Computed values

- ScPtAg<sub>2</sub> (I4/mmm): r2SCAN interband part of Im ε(ω) at a photon energy of 0.5 eV 8.5, interband part of Im ε(ω) at a photon energy of 0.75 eV 9.0, interband part of Im ε(ω) at a photon energy of 1 eV 12, interband part of Im ε(ω) at a photon energy of 1.25 eV 14, interband part of Im ε(ω) at a photon energy of 1.5 eV 14, interband part of Im ε(ω) at a photon energy of 2 eV 21
- TaPd<sub>2</sub>Au<sub>6</sub> (C2/m): r2SCAN interband part of Im ε(ω) at a photon energy of 3 eV 16, interband part of Im ε(ω) at a photon energy of 5 eV 6.7
- CaY2In (P4/mmm): r2SCAN interband part of Im ε(ω) at a photon energy of 3 eV 7.3, interband part of Im ε(ω) at a photon energy of 5 eV 8.6
- PtAl (C2/m): r2SCAN interband part of Im ε(ω) at a photon energy of 0.5 eV 21, interband part of Im ε(ω) at a photon energy of 0.75 eV 20, interband part of Im ε(ω) at a photon energy of 1 eV 15, interband part of Im ε(ω) at a photon energy of 1.25 eV 13, interband part of Im ε(ω) at a photon energy of 1.5 eV 16, interband part of Im ε(ω) at a photon energy of 2 eV 16
- CaYAu<sub>6</sub> (C2/m): r2SCAN interband part of Im ε(ω) at a photon energy of 0.5 eV 80, interband part of Im ε(ω) at a photon energy of 0.75 eV 48, interband part of Im ε(ω) at a photon energy of 1 eV 35, interband part of Im ε(ω) at a photon energy of 1.25 eV 25, interband part of Im ε(ω) at a photon energy of 1.5 eV 20, interband part of Im ε(ω) at a photon energy of 2 eV 6.6
- CaPd2Ag (P4/mmm): r2SCAN interband part of Im ε(ω) at a photon energy of 3 eV 13, interband part of Im ε(ω) at a photon energy of 5 eV 5.6
- Sc4Pt2In (P63/mmc): r2SCAN interband part of Im ε(ω) at a photon energy of 3 eV 9.3, interband part of Im ε(ω) at a photon energy of 5 eV 12
- La<sub>6</sub>CO<sub>2</sub>N<sub>3</sub> (C2/m): r2SCAN interband part of Im ε(ω) at a photon energy of 3 eV 3.0, interband part of Im ε(ω) at a photon energy of 5 eV 3.9
- Rh<sub>5</sub>Zn<sub>4</sub>Si (P4/mmm): r2SCAN interband part of Im ε(ω) at a photon energy of 3 eV 12, interband part of Im ε(ω) at a photon energy of 5 eV 4.9
- Zr<sub>3</sub>NiIr<sub>2</sub>In<sub>2</sub>Al (Amm2): r2SCAN interband part of Im ε(ω) at a photon energy of 3 eV 16, interband part of Im ε(ω) at a photon energy of 5 eV 11
- Y<sub>2</sub>CoAl (P4/mmm): r2SCAN interband part of Im ε(ω) at a photon energy of 0.5 eV 23, interband part of Im ε(ω) at a photon energy of 0.75 eV 39, interband part of Im ε(ω) at a photon energy of 1 eV 24, interband part of Im ε(ω) at a photon energy of 1.25 eV 14, interband part of Im ε(ω) at a photon energy of 1.5 eV 16, interband part of Im ε(ω) at a photon energy of 2 eV 21
- Ba2LaPtO6 (Fm-3m): r2SCAN interband part of Im ε(ω) at a photon energy of 3 eV 0.24, interband part of Im ε(ω) at a photon energy of 5 eV 5.5
- ZrRhAuZn (I-4m2): r2SCAN interband part of Im ε(ω) at a photon energy of 3 eV 23, interband part of Im ε(ω) at a photon energy of 5 eV 10
- CaMgPd<sub>6</sub> (P4/mmm): r2SCAN interband part of Im ε(ω) at a photon energy of 0.5 eV 59, interband part of Im ε(ω) at a photon energy of 0.75 eV 44, interband part of Im ε(ω) at a photon energy of 1 eV 33, interband part of Im ε(ω) at a photon energy of 1.25 eV 29, interband part of Im ε(ω) at a photon energy of 1.5 eV 22, interband part of Im ε(ω) at a photon energy of 2 eV 16
- Mg<sub>2</sub>Ag<sub>3</sub>Ge (P6<sub>3</sub>/mmc): r2SCAN interband part of Im ε(ω) at a photon energy of 3 eV 11, interband part of Im ε(ω) at a photon energy of 5 eV 3.9
- Zr2As (I4/mmm): r2SCAN interband part of Im ε(ω) at a photon energy of 3 eV 11, interband part of Im ε(ω) at a photon energy of 5 eV 11